Calculated properties

r2SCAN gives Pd4La2Ge3Sb [P-4m2] a volume per atom of 20.4 Å³/atom.
r2SCAN gives Ti2CSe [R3m] a σ_abs/V for a small spherical nanoparticle in water at λ = 400–700 nm of 13 μm²/μm³ and a σ_abs/V for a small spherical nanoparticle in water at λ = 700–1350 nm of 5.7 μm²/μm³.
r2SCAN+rVV10 gives ScHo3Li4Te8 [R-3m] a bulk modulus of 39 GPa.
r2SCAN gives Hf2Sm2O5S2 [I4/mmm] an in-plane (ab) electron effective mass of 0.38 m_0 and an electron effective mass along the c axis of 33 m_0.
r2SCAN+rVV10 gives CdHg2MgS4 [I-42m] (at 300 K) a third-order anharmonic force in classically sampled thermal configurations as a percent of the harmonic force of 26, a four-phonon percentage of the total scattering rate of heat-carrying phonons of 39 and a percentage contribution of tunneling to thermal conductivity of 14.
r2SCAN predicts that SnIn2Co [Cmcm] has a 5s orbital population per Sn atom (occupied states) of 1.4, an occupied Sn 5s band centre relative to EF of -7.39 eV, a 5p orbital population per Sn atom (occupied states) of 2.5 and an occupied Sn 5p band centre relative to EF of -3.42 eV.
r2SCAN predicts that RhNi6Fe [P-6m2] has a PDOS(EF) of iron 3d orbitals per eV per atom of Fe of 0.24, a PDOS(EF) of nickel 3d orbitals per eV per atom of Ni of 0.95 and a PDOS(EF) of rhodium 4d orbitals per eV per atom of Rh of 0.83.
r2SCAN predicts that the CdSe (0001)/α-FeSi2 interface has an interface energy of 1.59 J/m2.
r2SCAN+U gives Li3Fe2As3O12 [P21/c] a minimum arsenic–oxygen bond distance d_min of 1.66 angstrom, a minimum iron–oxygen bond distance d_min of 1.89 angstrom and a minimum lithium–oxygen bond distance d_min of 1.91 angstrom.
r2SCAN gives W2TaGe6 [C222] an intrinsic resistivity at 300 K of 66.5 micro-ohm cm.
HSE06 predicts that carbon-site chlorine in 4H-SiC has a net magnetic moment of the defect with charge +3 of 0 Bohr magnetons, a net magnetic moment of the defect with charge +2 of 1 Bohr magnetons, a net magnetic moment of the defect with charge 0 of 1 Bohr magnetons and a net magnetic moment of the defect with charge -1 of 0 Bohr magnetons.
r2SCAN+rVV10 predicts that C20H36N6NiS2 [P-1] has a hull distance of 119 meV atom⁻¹, a cohesive energy (E_coh) of 4.41 eV atom⁻¹ and a ρ of 1.48 g/cm³.
r2SCAN+rVV10, against HSE06's band edges gives selenium-site antimony in Zn2CdSe3 [Cc] an acceptor ionization energy ΔEA from the valence band edge of 1.04 eV, an ionization energy of the deepest defect level, measured from the nearer band edge of 1.04 eV, a defect luminescence band maximum of 0.72 eV and a defect capture barrier Eb (classical) of 0.42 eV.
r2SCAN predicts that ZnMgSrF6 [P312] (+0.5% biaxial strain in the (0001) plane) has a volume per atom of 13.9 Å³/atom.
r2SCAN+rVV10 gives Zn2YbSb2 [P-3m1] a ρλ along the worst axis of 105 ×10⁻¹⁶ Ω m².
r2SCAN gives the IrCa3SrO6(110) surface [C2] (outermost layer O, subsurface 2 Ca, O and Ca, from the bulk band edges) a surface electron affinity (EA) of 2.56 eV.
PBEsol+DMFT at 600 K predicts that CrRbF6 [R-3] has a percentage of magnetic-ion-derived states at the poorer edge of the DMFT gap Eg, reported as 0 if Eg is zero or set by a wide band of 0.00 %.
HSE06 predicts that URbS4 [C2/c] has a computed electronic band gap of 1.77 eV.
HSE06 predicts that CdNaFrSe2 [I-4m2] has a computed electronic band gap of 2.09 eV.
PBEsol gives Hf8AgC4Br8 [P-3m1] a net magnetization of 0.00 μB/atom.
HSE06 predicts that Yb(NO3)3 [P21/c] has a computed lowest direct bandgap of 4.12 eV.
r2SCAN gives Sc4GaCBi [Cmcm] a PDOS(EF) of scandium 3d orbitals per eV per atom of Sc of 0.15, a PDOS(EF) of gallium 4s orbitals per eV per atom of Ga of 0.002, a PDOS(EF) of gallium 4p orbitals per eV per atom of Ga of 0.059, a PDOS(EF) of carbon 2p orbitals per eV per atom of C of 0.007, a PDOS(EF) of bismuth 6s orbitals per eV per atom of Bi of 0.001 and a PDOS(EF) of bismuth 6p orbitals per eV per atom of Bi of 0.011.
PBEsol gives TaMoCo5Ru [P4/mmm] an electronic density of states near the Fermi level (within about 0.2 eV) of 0.923 states/eV per atom, a GH of 159.5 GPa, a Hill Young's modulus EH of 403.8 GPa, an elastic modulus C11 of 436.7 GPa, an elastic modulus C12 of 232.2 GPa and an elastic modulus C13 of 201.4 GPa.
SevenNet-l3i5 (machine-learned potential) predicts that ZnHgMg4Te6 [P3m1] has a formation enthalpy of -0.68 eV atom⁻¹.
MS-B86bl gives NiV [P4/mmm] an electronic density of states near the Fermi level (within about 0.2 eV) of 0.856 states/eV per atom and a mean Fermi speed of 3.780 10⁵ m/s.
DD-RSH-CAM predicts that interstitial Nb in DyNbO4 [I41/a] (remark: 4f levels left out) has a (+1/0) charge transition level above the VBM of 5.04 eV, a (+1/0) charge transition level below the CBM of 1.58 eV, a (0/−1) charge transition level above the VBM of 5.29 eV and a (0/−1) charge transition level below the CBM of 1.33 eV.
HSE06 predicts that the Te 3d5/2 XPS peak of SnGeTe2 [Pm] has an EB measured from E_VBM of 569.86 eV.
HSE06 predicts that Mg2ScO6P [C2/c] has a computed electronic band gap of 6.50 eV.
HISS gives In4HgAs4S [R3m] a computed electronic band gap of 0.72 eV.
r2SCAN predicts that Sn2Pd3La2 [C2/m] has a volume per atom of 23.2 Å³/atom.
r2SCAN predicts that CuGa2O6P [C2/c] (gap: HSE06, wavelength: 589, thickness: 500) has a computed Kane energy EP of the lowest direct interband transition of 0.00 eV.
r2SCAN with HSE06 band edges gives the fluorine vacancy in Sc2KF7 [Cmmm] (site 8q at 0.19 0.14 0.5, in the growth that favours it most) (remark: further charges may be stable) an energy of formation for net charge +1 with the electron chemical potential at the VBM of -6.58 eV, an energy of formation for net charge 0 with the electron chemical potential at the VBM of 0.65 eV and an energy of formation for net charge -1 with the electron chemical potential at the VBM of 8.79 eV.